Crystal  Symmetry  Theory  Remark  Magnetic moment [μB per formula unit]
infinite-layer SrFeO₂  -  GGA-PBE  other calculations of this phase find no net moment  3.10
Ta₂MnFe  P4/mmm  PBEsol+SOC  -  0.79
ZnAl₂SiN₄  I4̄2m  r²SCAN  -  0.00
ZrReSi  P6̄2m  r²SCAN  -  0.00
TlTeI3  P1  r2SCAN+rVV10  -  0.00
Sr₂₃CuW₇ReO₄₈  P1̄  r2SCANh  -  0.00
KAgReBrCl₅  P1  GGA-PBEsol  another spin order may be lower  3.00
bismuth silicon oxide  I23  r2SCAN+rVV10  -  0.00
Ca₂NiSi₂  C2/m  GGA-PBE  -  0.00
NaCaTa2O6  Cmmm  r2SCAN+rVV10  -  0.00
fergusonite lutetium orthoniobate  -  HSE  -  0.00
Pb₂GeTa₄O₁₃  P1  r²SCAN  -  0.00
Mn₂CoS₂O₄  Cm  r2SCAN+rVV10  another spin order may be lower  6.51
NbRu2Zn  Fm-3m  r²SCAN  -  0.00
Y₃HgInCl₁₂  C2/m  r2SCAN+rVV10  -  0.00
WPt₂Co  Cmcm  MS1  another spin order may be lower  1.38
Sr₃Th₂PuN₆  C2/m  r²SCAN  -  4.00
Ba₄O(O₂)₃  P4mm  HSE  -  0.00
Y₂Al₂Si₂As  R3̄m  r2SCAN+rVV10  -  0.00
KBC₂O₆  C2  r²SCAN  -  0.00
V₄W₃Al  Pmmm  r²SCAN  the magnetic order is undecided  0.00
PdTi₃₉N₄₀  I4  r²SCAN  -  0.00
Fe₃Ge₂  R3̄m  GGA-PBE  -  5.08
ZrTiMn₄  C2/m  r²SCAN  -  0.00
Co5Cu  P-6m2  LDA  another spin order may be lower  7.67
Cd₂MnSn₂  Imma  GGA-PBE  -  0.00
Fe2CoNi  P2/m  GGA-PBEsol  -  7.02
Cs2LiPrBr6  Fm-3m  r2SCAN+rVV10  4f moments left out  0.00
L10 MnPd  P4/mmm  r2SCAN+rVV10  -  0.00
Fe3V2O10  P-1  r2SCAN+U  -  0.00
Al₅CrO₆(OH)₆  Cm  r2SCAN+U  the magnetic order is undecided  3.00
Ac2TeSe  P63/mmc  r2SCAN+rVV10  -  0.00